## copper hydroxide fluoride [P2₁2₁2₁, no. 19]
r2SCAN+rVV10 results
net magnetic moment: 0.00 μB per atom

## Cs₂BeCo₂Se₄ (cesium beryllium cobalt selenide) [P4₂/nnm, no. 134]
r²SCAN results
net magnetic moment: 0.00 μB per atom

## TaHg2In3Se2 [P-6m2]
r2SCAN+rVV10 results
net magnetic moment: 0.00 μB per atom

## Sr₂MnO₃F [I4mm, no. 107]
r²SCAN results
net magnetic moment: 0.00 μB per atom

## AuI [P42/ncm]
r2SCAN+D4 results
net magnetic moment: 0.00 μB per atom

## V₃Pd₇PH₄ [Pmmm, no. 47]
GGA-PBEsol results
net magnetic moment: 0.20 μB per atom

## CsNaSnTe₅ (cesium sodium tin telluride) [I4/mcm, no. 140]
r²SCAN results
net magnetic moment: 0.00 μB per atom

## Cs₂PdBr₃Cl [Amm2, no. 38]
r2SCAN+rVV10 results
net magnetic moment: 0.00 μB per atom